compound  space group  theory  result
orthorhombic Co3Al2GeO8  Imm2  rigid-ion Morse (force field)  unit-cell volume (Z = 2) 275.0 Å³
monoclinic Ti6V2FePt3N3  C2/m  DFT-r2SCAN  unit-cell volume (30 atoms) 391.9 Å³
orthorhombic Zr2ZnN  Cmcm  MACE-MPA-0 (machine-learned potential)  unit-cell volume (Z = 4) 251.5 Å³
SrVF6  P-1  r2SCAN+U  unit-cell volume (8 atoms) 100.0 Å³
In2AlP2Sb  I-4m2  DFT (LDA)  unit-cell volume (Z = 2) 310.9 Å³
orthorhombic Sc2ZrAg  Imm2  DFT-r2SCAN  unit-cell volume (8 atoms) 174.9 Å³
monoclinic ordered Hf0.5Ti0.5VSi2  Pm  PET-OMat-S (machine-learned potential)  unit-cell volume 116.9 Å³; number of atoms in the cell 8; volume per atom 14.62 Å³
hexagonal Lu2Co12P7  P-6  DFT-r2SCAN  unit-cell volume 243.0 Å³; number of atoms in the cell 21
triclinic NiSi2Se5F  P-1  r2SCAN+rVV10  unit-cell volume 446.6 Å³; number of formula units Z 2; volume per atom 24.81 Å³
cubic NiPd3Zn4As4  P-43m  DFT (LDA)  unit-cell volume (Z = 1) 193.4 Å³
Cd6S5Se  P3m1  DFT (LDA)  unit-cell volume (12 atoms) 299.0 Å³
LuAuTe2  R-3m  r2SCAN+SOC  unit-cell volume (hexagonal axes) 332.9 Å³; number of formula units Z 3
rhombohedral TiAl4  R-3m  DFT-r2SCAN  unit-cell volume (hexagonal axes) 245.2 Å³; number of formula units Z 3
tetragonal TiMo3  P4/mmm  EAM (force field)  unit-cell volume 63.95 Å³; number of formula units Z 1
orthorhombic ScMnSi  Pnma  DFT-r2SCAN  unit-cell volume 201.0 Å³; number of atoms in the cell 12
PbZnTe2  R-3m  vdW-DF-cx  unit-cell volume (hexagonal axes, 12 atoms) 343.8 Å³; volume per atom 28.65 Å³
CuInTe2  I-42d  DFT-HSE06  unit-cell volume 489.3 Å³; number of formula units Z 4
rhombohedral ordered Zr0.5Ti0.5SeHBr  R3m  HSE06+D3  unit-cell volume (hexagonal axes) 431.4 Å³; number of atoms in the cell 24
orthorhombic MnCoSi  -  PET-OMat-S (machine-learned potential)  unit-cell volume 143.3 Å³; number of formula units Z 4
trigonal ScAu2CrO4  P-3m1  MACE-MPA-0 (machine-learned potential)  unit-cell volume 107.2 Å³; number of formula units Z 1
L12 TiZn3  Pm-3m  DFT-PBEsol  unit-cell volume 57.25 Å³; number of atoms in the cell 4
orthorhombic Y4AgAl3  Pmmm  DFT-r2SCAN  unit-cell volume 189.4 Å³; number of atoms in the cell 8
orthorhombic AuIn4  Ccce  DFT-r2SCAN  unit-cell volume (20 atoms) 498.7 Å³
tetragonal Pt3Si  I4/mcm  DFT-r2SCAN  unit-cell volume (16 atoms) 235.7 Å³
pyrite-type FeSe2  -  r2SCAN+rVV10  unit-cell volume 190.0 Å³; number of formula units Z 4
Mo5WSi2  P-4m2  PET-OMat-S (machine-learned potential)  unit-cell volume 118.6 Å³; number of formula units Z 1
CuCdBeAlTe4  I-4  r2SCAN+rVV10  unit-cell volume (16 atoms) 438.1 Å³; volume per atom 27.38 Å³
tetragonal Si5C3Ge2  I-4m2  HISS  unit-cell volume 274.9 Å³; number of atoms in the cell 20; volume per atom 13.75 Å³
triclinic CuGaGeP3  P-1  r2SCAN+rVV10  unit-cell volume (72 atoms) 1355 Å³; volume per atom 18.82 Å³
monoclinic TlNp2F8  C2/m  r2SCAN+U  unit-cell volume 349.8 Å³; number of atoms in the cell 22
PaF4  P213  DFT-r2SCAN  unit-cell volume 304.2 Å³; number of atoms in the cell 20; volume per atom 15.21 Å³
rhombohedral Al4NPAs2  R3m  PET-OMAD-S (machine-learned potential)  unit-cell volume (hexagonal axes) 453.5 Å³; number of formula units Z 3